Calculated properties

Q: What does PBEsol give for HfTi₂ZrO₈ (#38)?
A: The unit cell volume is 248.0 Å³ and the number of formula units Z is 2.

Q: What does LAK give for ZrIr₂In (#123)?
A: The unit cell volume (4 atoms) is 71.15 Å³ and the volume per atom is 17.79 Å³.

Task: estimate the PBEsol+D3(BJ) result for CsSrCl₃ (#63) (remark: doubtful: it relaxed to a cell whose proportions differ from the given one's by over 8%).
Answer: unit cell volume 601.8 Å³, number of formula units Z 4 and volume per atom 30.09 Å³

Task: estimate the HSE06 result for MgSn₂Pb₂Se₅ (#8).
Answer: unit cell volume (20 atoms) 540.9 Å³

Q: What does r2SCAN give for GaCoF6 (R-3)?
A: The unit cell volume (hexagonal axes) is 277.5 Å³ and the number of formula units Z is 3.

Task: estimate the CHGNet 0.3.0 (machine-learned potential) result for FeB-type ZrGe.
Answer: unit cell volume (Z = 4) 152.3 Å³ and volume per atom 19.04 Å³

Q: What does PBE give for LuGaAl₂O₆ (#146)?
A: The unit cell volume (hexagonal axes, 30 atoms) is 305.8 Å³.

Q: What does r2SCAN give for Ru₄Pd₄Ni (#139)?
A: The unit cell volume (Z = 2) is 250.9 Å³.

Q: What does r2SCAN give for Na₆Ga₂As₃P (#8)?
A: The unit cell volume is 573.4 Å³ and the number of atoms in the cell is 24.

Q: What does rev-vdW-DF2 give for Sn₂SSe₃ (#31)?
A: The unit cell volume is 306.5 Å³ and the number of atoms in the cell is 12.

Q: What does PBEsol give for Zn₆S₂Te₃Se (#1)?
A: The unit cell volume (Z = 1) is 285.5 Å³.

Task: estimate the BEEF-vdW result for Ta₃V₃FeIr (#146).
Answer: unit cell volume (hexagonal axes) 362.1 Å³, number of atoms in the cell 24 and volume per atom 15.09 Å³

Q: What does PET-OMat-S (machine-learned potential) give for ZrNiCuAl (P-6m2)?
A: The unit cell volume (8 atoms) is 120.7 Å³ and the volume per atom is 15.09 Å³.

Q: What does LDA give for Na2TlGaSe6 (Cm)?
A: The unit cell volume is 482.8 Å³, the number of atoms in the cell is 20 and the volume per atom is 24.14 Å³.

Task: estimate the r2SCAN result for BaSrTiTe₄ (#11).
Answer: unit cell volume 526.3 Å³ and number of atoms in the cell 14

Task: estimate the TPSSh result for Rb₂AgAuH₆ (#139).
Answer: unit cell volume (20 atoms) 331.6 Å³

Q: What does r2SCAN give for Re3B4 (P63/mmc)?
A: The unit cell volume (Z = 2) is 138.2 Å³.

Q: What does PET-OMAD-S+D3(BJ) (machine-learned potential) give for HfTeS4 (C2/m)?
A: The unit cell volume (Z = 2) is 257.3 Å³.

Q: What does HISS give for V₃P (#223)?
A: The unit cell volume (8 atoms) is 94.82 Å³.

Q: What does PET-OMat-S+D3(BJ) (machine-learned potential) give for BaAgSbSe₃ (#11)?
A: The unit cell volume is 324.3 Å³ and the number of formula units Z is 2.

Task: estimate the HSE06 result for VCo₃Te₄ (#215).
Answer: unit cell volume (8 atoms) 171.7 Å³

Q: What does PBEsol give for Al₄NP₃ (#8)?
A: The unit cell volume is 279.1 Å³ and the number of formula units Z is 2.

Q: What does PBEsol give for LiBH3 (C2/m)?
A: The unit cell volume (20 atoms) is 140.6 Å³ and the volume per atom is 7.030 Å³.

Q: What does r2SCAN give for LaPtAl (#109)?
A: The unit cell volume is 284.5 Å³ and the number of atoms in the cell is 12.